1. tungsten trioxide in Cmcm, orthorhombic, electrons: r2SCAN with spin–orbit coupling maximum power factor per unit relaxation time (PF/τ) at room temperature 18 ×10¹⁰ W/(m K² s), maximum power factor per unit relaxation time (PF/τ) at 600 K 43 ×10¹⁰ W/(m K² s), maximum power factor per unit relaxation time (PF/τ) at 900 K 68 ×10¹⁰ W/(m K² s)
2. Mg3WN4 in Pmn21: DFT-HSE06 net magnetization 0.00 Bohr magnetons per atom
3. Ge5Te4Se in C2/m: r2SCAN with spin–orbit coupling (remark: The undoped crystal's own electrons and holes change the coefficient by 10 μV/K or more up to 10¹⁸ per cm³ at 300 K, up to 10¹⁹ at 600 K and up to 10²⁰ at 900 K, and the second set's often at heavier doping and lower temperature too. Those values hang on the gap, and on giving electrons and holes the same relaxation time. r2SCAN usually makes a gap too narrow. HSE06 gives these bands a gap of 0.28 eV) S (undoped, third-best conducting axis, 300 K) 87 uV/K, S (undoped, third-best conducting axis, 600 K) 55 uV/K, S (undoped, third-best conducting axis, 900 K) 25 uV/K
4. Ni4InSn7 in Amm2: DFT-r2SCAN average bond length from Sn to its 15 closest atoms 3.173 Å
5. Li5Fe2(CO3)2(PO4)2 in P1, triclinic: r2SCAN+U calculated direct band gap 0.71 eV
6. Sr4Al6O12S in I-43m: DFT-PBEsol bulk modulus B 87 GPa
7. K4(H2P2O7)2·H2O in C2/c, monoclinic, O-site Cl, crystallographic site 4e, x/a = 0, y/b = 0.5, z/c = 0.25: DFT-HSE06 (-/+) charge transition level above the VBM 4.28 eV, (-/+) charge transition level below the CBM 2.83 eV
8. Ta3Ge in P42/n: DFT-r2SCAN (remark: metallic, and in good metals electrons carry most of the heat) Pugh's ductility index (B/G) 2.57, longitudinal sound velocity 4.68 km/s, shear sound velocity 2.37 km/s, average sound speed v_avg 2.65 km/s, θD 306 K, lower limit of lattice thermal conductivity 0.78 W/(m·K)
9. C10H24N2NiO6 in C2, monoclinic, at 3 gigapascals: TASK calculated VBM–CBM gap 3.06 eV
10. MgZn7Se8 in F-43m, Mg vacancy: r2SCAN with HSE06 band edges (remark: further charges may be stable) PL FWHM (300 K, electron capture, initial charge -1) 0.36 eV
11. Ta3Nb6Rh in P21/m, monoclinic: DFT-r2SCAN closest Nb–Rh contact distance 2.75 Å, closest Ta–Nb contact distance 2.77 Å, closest Nb–Nb contact distance 2.82 Å
12. cerium monosilicide in Pnma, orthorhombic: rev-vdW-DF2 local spin moment on Ce 0.65 Bohr magnetons